DFT results

r2SCAN run on Sc2NiSi3 (Amm2) finished: cell volume V = 192.7 Å³, number of atoms in the cell = 12, volume per atom = 16.06 Å³
r2SCAN+U+rVV10 run on Fe2Ca3O5Br2 (I4/mmm) finished: cell volume V = 373.7 Å³, number of formula units Z = 2
PBEsol run on AlPOTeSe2 (P1) finished: cell volume V = 148.6 Å³, number of formula units Z = 1
PBE run on LaTaO6Te (P2_1/m) finished: cell volume V (Z = 2) = 332.3 Å³
r2SCAN run on NdLiS2 (R-3m) finished: cell volume V (hexagonal axes, Z = 3) = 266.2 Å³
r2SCAN run on CsCl (P6_3/mmc) finished: cell volume V = 171.3 Å³, number of atoms in the cell = 4
r2SCAN run on Mo2BiTlO8 (I222) finished: cell volume V = 805.0 Å³, number of formula units Z = 4
r2SCAN+D3(BJ) run on zinc-blende CdSe (F-43m) finished: cell volume V = 227.6 Å³, number of atoms in the cell = 8
PET-OMAD-S (machine-learned potential) run on wurtzite AlAs (P6_3mc) finished: cell volume V (4 atoms) = 91.57 Å³
SevenNet-l3i5+D3(BJ) (machine-learned potential) run on PbSrO3 (C2/m) finished: cell volume V = 334.9 Å³, number of formula units Z = 4
SCAN+rVV10 run on Y4S3O4 (Amm2) finished: cell volume V = 367.6 Å³, number of atoms in the cell = 22, volume per atom = 16.71 Å³
r2SCAN run on Mo3Nb2Ta (Pmma) finished: cell volume V (Z = 2) = 200.1 Å³, volume per atom = 16.67 Å³
SevenNet-0 (machine-learned potential) run on AlW5 (C2/m) finished: cell volume V (Z = 2) = 191.9 Å³, volume per atom = 15.99 Å³
r2SCAN run on PmCl2F (C2/c) finished: cell volume V (16 atoms) = 355.5 Å³
PBEsol run on Pb2Sn3Si3 (P3m1) finished: cell volume V = 241.1 Å³, number of formula units Z = 1, volume per atom = 30.13 Å³
r2SCAN run on ZrSc3O (P4/mmm) finished: cell volume V (Z = 1) = 94.45 Å³, volume per atom = 18.89 Å³
LDA run on SnLi2Se3 (Imm2) finished: cell volume V (Z = 2) = 289.0 Å³
r2SCAN run on Sn3BeRu8Cr4 (Pm-3m) (remark: not the ground state) finished: cell volume V (16 atoms) = 226.9 Å³
PBEsol run on In5AlGa6Zn4 (C2/m) finished: cell volume V = 614.7 Å³, number of formula units Z = 2
PBEsol run on PbZr3O (Cmcm) finished: cell volume V (Z = 4) = 363.9 Å³, volume per atom = 18.19 Å³
MACE-MPA-0 (machine-learned potential) run on Ni3Pt3FeMn (P-4m2) finished: cell volume V = 106.7 Å³, number of formula units Z = 1
r2SCAN run on Pt3RhSi4 (Pm) finished: cell volume V (8 atoms) = 117.5 Å³
PBEsol run on ZnNi2Ti (P4/mmm) finished: cell volume V (Z = 1) = 49.34 Å³
PBEsol run on ZnAlGaSe4 (I-4) finished: cell volume V = 329.7 Å³, number of formula units Z = 2
r2SCAN+rVV10 run on ZnCdSb2 (Pca2_1) finished: cell volume V = 423.8 Å³, number of formula units Z = 4
PBE run on Mo2MnO7 (P4_2/m) finished: cell volume V (Z = 2) = 739.8 Å³
PBEsol run on Cd4Te3Se (Cm) finished: cell volume V = 522.8 Å³, number of formula units Z = 2
PBE+U run on PbMn3Cs2F12 (R-3m) finished: cell volume V (hexagonal axes) = 974.7 Å³, number of atoms in the cell = 54, volume per atom = 18.05 Å³
PET-OMAD-S (machine-learned potential) run on BiSnCdSb (Cm) finished: cell volume V (8 atoms) = 287.4 Å³
vdW-DF2 run on SnBePAs (Cc) finished: cell volume V = 365.9 Å³, number of atoms in the cell = 16
PET-MAD-S 1.6 (machine-learned potential) run on Mo3WTa2 (Amm2) finished: cell volume V = 197.2 Å³, number of formula units Z = 2, volume per atom = 16.44 Å³
r2SCAN+U run on Ti2O3 (Cc) finished: cell volume V (40 atoms) = 452.8 Å³